Crystal, Space group, Functional, Remark, Result
Ca3NiTiO6, R-3c, r2SCAN+U, -, "unit-cell volume (hexagonal axes, 66 atoms) 787.4 Å³"
SrMnRuAs₂, F222, SevenNet-0 (machine-learned potential), not the ground state, cell volume 394.7 Å³; number of formula units Z 4
MgCdAl₂Ga₂O₈, Imm2, PBEsol, -, cell volume (28 atoms) 294.9 Å³
Ba₂MgSeO₆, Fm3̄m, PET-OMAD-S (machine-learned potential), -, volume of the unit cell 500.6 Å³; number of atoms in the cell 40
K₇LaIrTa₇O₂₄, R3m, r2SCANh, -, "volume of the conventional unit cell (hexagonal axes, Z = 3) 1517 Å³"
Cs₃H₂F, Immm, r2SCAN+D3(BJ), -, cell volume 355.2 Å³; number of formula units Z 2
SrCu₂SiS₃Se, P1, r2SCAN, -, unit cell volume 170.6 Å³; number of atoms in the cell 8; volume per atom 21.32 Å³
CsKSeS, P3m1, HSE06, -, unit cell volume (4 atoms) 154.5 Å³
VTi₂SiC₄, P3m1, r2SCAN+rVV10, -, unit cell volume (Z = 1) 94.96 Å³
antiperovskite Ca₃SnO, Pm3̄m, LDA, -, unit cell volume (Z = 1) 104.0 Å³
δ-Ni2Al3, P-3m1, PBEsol, -, unit cell volume (5 atoms) 67.43 Å³
MoRu₂Ni, P4/mmm, MACE-MPA-0 (machine-learned potential), -, unit-cell volume (Z = 1) 53.97 Å³
WTaPt₂, C2/m, r2SCAN, -, unit cell volume 125.9 Å³; number of formula units Z 2
SrNi₃B, P6/mmm, r2SCAN, -, cell volume (Z = 2) 159.2 Å³; volume per atom 15.92 Å³
Pb₂SnTiO₆, R3m, PBEsol+U, -, cell volume V (hexagonal axes) 394.5 Å³; number of atoms in the cell 30
cubic Lu₂O₃, -, vdW-DF2, -, unit-cell volume (Z = 16) 1198 Å³; volume per atom 14.97 Å³